PbSn2GeTe4 in #8, temperature: 600, doping: 19
functional: r2SCAN
transport effective mass at an electron density of 10¹⁹ cm⁻³ and 600 K: 0.26 m₀
Fermi surface complexity factor at an electron concentration of 10¹⁹ cm⁻³ and 600 K: 5.8
doping-optimized n-type power factor at 600 K for a 10 fs scattering time: 92.7 μW/(cm K²)
n-type PF_max (best axis, 600 K, τ = 10 fs): 103.9 μW/(cm K²)
peak σS² along the most favorable axis relative to σS² along the least favorable axis at equal n-type doping (600 K): 1.3
m*_cond (10¹⁹ holes/cm³, 600 K): 0.17 m₀